compound & symmetry & case & theory & remark & result \\
\hline
V$_{2}$CuGa & Pmmm & - & DFT-r2SCAN & - & E$_{hull}$ 37 meV atom⁻¹; atomization energy per atom 4.20 eV/atom; DOS at E$_{F}$ 0.46 per eV per atom; Sommerfeld parameter γ from the bare DOS at E$_{F}$ 4.36 mJ/(mol K²); density 7.30 g cm⁻³ \\
Nb2CS MAX phase & P63/mmc & - & r²SCAN, harmonic & - & S$_{vib}$(298 K, r2SCAN) 93.2 J/(mol K); largest vibrational wavenumber at the Brillouin-zone centre (r2SCAN, LO shift omitted) 643 cm^-1; largest imaginary phonon frequency (r2SCAN, given as negative, 0 if none) 0 cm^-1; lowest zone-centre optical mode frequency calculated with r2SCAN (negative if imaginary) 89 cm^-1; average phonon frequency (r2SCAN) 296 cm^-1; zero-point energy (r2SCAN) 55.0 meV atom⁻¹ \\
Sn-Hf-In-O glass (cation ratio Sn:Hf:In = 66:18:16) & - & - & r²SCAN+rVV10 & a learned potential made the glass & S$_{vib}$(300 K) 2.41 k_B per atom; zero-point energy per atom 67.6 meV atom⁻¹ \\
Zr$_{3}$NiLiCuAl$_{3}$ & P$\bar{6}$2c & at 6 GPa & PBEsol+DMFT & - & electronic specific heat coefficient 11.646 mJ/(mol K²) \\